Simulation summary

We ran r2SCAN shifted to the HSE06 gap on cubic calcium fluosilicate (Fm-3m) and found that its optical absorption edge at 10 μm⁻¹ (direct transitions only) is 11.01 eV, its 589 nm absorption coefficient due to k-conserving transitions is 0.00 per μm and its theoretical maximum power conversion efficiency of a 0.5 μm thick solar cell from direct absorption is 0.0 %.